First-principles data

Formula  Space group  Method  Result
tetragonal Zr3InH2  P4/mmm, #123  r²SCAN  conventional cell volume (6 atoms) 92.52 Å³
Hf2BeB  Amm2  r²SCAN  conventional cell volume (8 atoms) 113.0 Å³
tetragonal Ti2Al3  I4/mmm, #139  r²SCAN  conventional cell volume (10 atoms) 164.1 Å³
monoclinic WCr3P6Sb2  Cm, #8  SevenNet-l3i5 (machine-learned potential)  conventional cell volume (24 atoms) 363.9 Å³
cubic RuSi2  Fm-3m, #225  optB88-vdW  conventional cell volume 185.5 Å³; number of atoms in the cell 12
rhombohedral CdInSbTe  R3m, #160  r2SCAN+rVV10  conventional cell volume (hexagonal axes, 12 atoms) 416.9 Å³
monoclinic trivanadium tetrasulfide  C2/m, #12  r2SCAN+U  conventional cell volume (14 atoms) 239.4 Å³
AlN  F-43m  PET-OMat-S (machine-learned potential)  conventional cell volume 85.28 Å³; number of atoms in the cell 8; volume per atom 10.66 Å³
trigonal NaZnCoH6  P312, #149  r²SCAN  conventional cell volume (9 atoms) 81.54 Å³
rhombohedral BaGa  R-3m, #166  HISS  conventional cell volume (hexagonal axes) 474.5 Å³; number of atoms in the cell 12
cubic WNi3  Pm-3m, #221  rev-vdW-DF2  conventional cell volume (4 atoms) 47.50 Å³; volume per atom 11.87 Å³
monoclinic BaSbAs2  C2/m, #12  r²SCAN  conventional cell volume (Z = 4) 485.3 Å³